First-principles data

We ran hybrid DFT (HSE06) on CsKTl2O2 (Cm, No. 8) and found that its lowest optical phonon at the zone centre (negative if imaginary) is 44.64 cm⁻¹.
When InAl3P4 (P-43m) is calculated with DFT (r2SCAN) (remark: signs depend on the cell's orientation), the piezoelectric stress coefficient (e14) is 0.01 C/m².
We ran DFT (r2SCAN) on V6WCo (Pm-3, No. 200) and found that its calculated band gap with spin-orbit coupling is 0.00 eV.
When the (110) surface of RbK2P (Fm-3m, No. 225) (16.8 Å thick layer) is calculated with HISS, the calculated band gap is 0.92 eV.
We ran hybrid DFT (HSE06) on La2LuAlO6 (R-3, No. 148) and found that its calculated band gap is 6.15 eV.
We ran r2SCAN with HSE06 band edges on F on S's site in Y2S3 (Pnma) (site 4c at 0.27 0.25 0.19) and found that its transition level above valence band (+1/0) is 1.43 eV and its transition level below conduction band (+1/0) is 0.02 eV.
We ran Boltzmann equation in r2SCAN on GaRh3O6 (Pc, No. 7) (temperature: 300) and found that its mean lattice thermal conductivity at 300 K by the Boltzmann equation in r2SCAN is 27.12 W/(m K), its lattice thermal conductivity in its worst direction at 300 K by the Boltzmann equation in r2SCAN is 24.64 W/(m K), its ratio of the best direction's lattice thermal conductivity to the worst's at 300 K by the Boltzmann equation in r2SCAN is 1.19, its mean width of the phonons, as a share of their frequency, at 300 K by the Boltzmann equation in r2SCAN is 0.75 % and its share of the lattice thermal conductivity that is tunnelling between modes at 300 K by the Boltzmann equation in r2SCAN is 1.11 %.
When Gd5Y3O12 (I212121) is calculated with DFT (r2SCAN), the rms displacement along one axis at 298 K (Gd) is 0.063 Å, the rms displacement along one axis at 298 K (Y) is 0.065 Å and the rms displacement along one axis at 298 K (O) is 0.077 Å.
We ran DFT (r2SCAN) on Cs2Tl3Bi (C2/c, No. 15) and found that its states at Fermi level with spin-orbit coupling is 0.38 per eV per atom.
When AgAl2S4 (P-42m, No. 111) (biaxially strained by +0.5% in the (001) plane) is calculated with DFT (r2SCAN), the density of states within about 0.2 eV of the Fermi level is 0.628 states/eV per atom, the energy relative to the unstrained cell is 0.368 meV/atom and the mean in-plane stress, positive in tension is 0.434 GPa.
When amorphous Be2Ta2O7 on GaN is calculated with DFT (r2SCAN) (remark: a learned potential made the glass), the insulator density is 5.757 g/cm³ and the insulator's optical permittivity is 3.471.
When LaAuSb (Cm, No. 8) is calculated with r2SCAN+rVV10, the nearest neighbours (Au–Sb) is 2.66 Å and the nearest neighbours (La–Au) is 3.05 Å.